r2SCAN+U and HSE06 gives Mg5VO6 (C2/m) a highest polar longitudinal frequency of 707 cm-1.
r2SCAN with HSE06 band edges gives the Si self-interstitial (Si_i) in pectolite (NaCa2Si3O8(OH)) (in the growth that favours it most) a formation energy with Fermi level in mid gap of 7.87 eV.